Calculated properties

* Ca2AuGa (space group Fm-3m): GGA-PBEsol enthalpy of formation -0.58 eV atom⁻¹
* K2(O2)Cl2 (space group P-3m1): HSE06 maximum absolute local magnetic moment on O (atomic-sphere integration) 0.57 μ_B
* TlBr3 (space group R-3): r2SCAN+rVV10 mean atoms-in-molecules (AIM) basin volume for Tl 19.4 Å^3, mean atoms-in-molecules (AIM) basin volume for Br 36.1 Å^3
* Ba6Mn5O16 (space group Cmce): r2SCAN+U m*_h,a 2.0 mₑ, m*_h,b 28 mₑ
* Mg2SnSiP4 (space group I-4), Sn vacancy: r2SCAN with HSE06 band edges (remark: further charges may be stable) 300 K emission peak width (FWHM) for capture of a CBM electron by the +1 charge state 0.43 eV
* RbAgSe4 (space group P212121), P atom occupying a Se lattice site (P_Se), Wyckoff 4a (0.14, 0.36, 0.82), at the chemical potential limit that most favors the defect: r2SCAN+rVV10 with HSE06 band edges defect formation energy at the valence band maximum (q = +1) 1.05 eV, defect formation energy at the valence band maximum (q = 0) 1.53 eV, defect formation energy at the valence band maximum (q = -1) 2.57 eV
* Ca2Zn2Si3 (100) (space group Cmcm): r²SCAN γ_surf 0.92 J m-2
* Ba3MgPtO6 (10-11) (space group R-3c), outermost layer Ba, subsurface O, from the bulk band edges: HSE06 surface ionization energy 4.54 eV
* LaIrAs (001) (space group I41md), outermost layer Ir, subsurface As: r²SCAN work function φ 4.66 eV
* ordered Ag2Cd0.5Hg0.5Br4 (space group Amm2): revTPSS calculated lowest direct band-gap energy E_dir 1.568 eV
* TbIrSi3 (space group I4mm), Ir-193 Moessbauer spectrometry: r²SCAN Ir isomer shift relative to Ir metal 0.80 mm/s
* BaNi2Sn2O7 (space group I4/mmm): HISS (remark: not the ground state) magnetization M 0.33 μB per atom
* La5N4F (013) (space group Immm), outermost layer a half layer of F, subsurface La: r²SCAN work function φ 2.87 eV
* Ni3In2Sn (space group P6/mmm): HISS min. optical phonon freq. at Γ (imag. as negative) 87.02 cm^-1
* SrYLuF8 (space group C2): r²SCAN volume 13.0 Å3/atom
* Sc2CoNi (111) (space group Fm-3m): r2SCAN+rVV10 work function φ 3.42 eV